r2SCAN meta-GGA predicts that Cr₄PtRu (F-43m) has a D(EF) with spin-orbit interaction of 0.53 per eV per atom and a SOC-corrected cohesive energy of 4.08 eV/atom.
r2SCAN meta-GGA predicts that PtRh₂Sn (P4/mmm) has a D(EF) with spin-orbit interaction of 0.77 per eV per atom.
r2SCAN meta-GGA predicts that GeNb₈Sn₂ (C2/m) has a D(EF) with spin-orbit interaction of 0.66 per eV per atom.
r2SCAN meta-GGA predicts that PtRu₄Y₅ (P4/mmm) has a D(EF) with spin-orbit interaction of 0.48 per eV per atom and a SOC-corrected cohesive energy of 5.50 eV/atom.